Calculated properties

We ran HSE06 on BaV₂F₁₂ (space group Fd3̄) and found that its total magnetic moment per formula unit is 0.00 μB.
We ran r²SCAN on K₂HfGeO₅ (space group P4/nmm) and found that its magnetic moment is 0.00 μB/formula unit.
We ran r²SCAN on NbCoNiGa (space group F4̄3m) and found that its total spin moment is 0.00 μB per formula unit.
When Ti₂Zn₃Sn (space group I4₁md) is calculated with r²SCAN, the net magnetic moment is 0.00 μB/formula unit.
We ran r²SCAN on La₂ZnAs₄ (space group P4̄m2) and found that its magnetic moment is 0.00 μB per formula unit.
When TmOCl (space group R3̄m) is calculated with vdW-DF3-opt2 (remark: 4f moments left out), the magnetic moment is 0.00 μB/formula unit.
When CuMgGe3N5 (space group P21) is calculated with r²SCAN, the magnetic moment is 0.00 μB/formula unit.
When Cu₁₅Mg₈Ge₈TaTe₃₂ (space group I4̄) is calculated with r²SCAN+rVV10 (remark: the magnetic order is undecided), the magnetic moment is 0.00 μB per formula unit.
We ran PBEsol+SOC on Mg₄Mn₄Si₃Ge (space group I4mm) (remark: not the ground state) and found that its net moment per formula unit is 7.67 μB.
When Ni₃Rh₁₃ (space group Amm2) is calculated with r²SCAN, the net moment per formula unit is 11.56 μB.
When Mg4AgSb3 (space group R3m) is calculated with r²SCAN+rVV10, the total spin moment per formula unit is 0.00 μB.
When MnSi (space group P6₃/mmc) is calculated with SCAN (remark: another spin order may be lower), the magnetic moment is 2.94 μB/formula unit.
We ran r²SCAN+rVV10 on Na₂CuAsS₄ (space group I4̄) and found that its total magnetic moment per formula unit is 0.00 μB.
We ran r²SCAN on LaYBi (space group P4/nmm) and found that its total spin moment per formula unit is 0.15 μB.
When KLuCuS₃ (space group Cmcm) is calculated with r²SCAN, the net moment per formula unit is 0.00 μB.
When Co₄Cu₃Al (space group Cm) is calculated with LDA (remark: another spin order may be lower), the net magnetic moment is 4.66 μB per formula unit.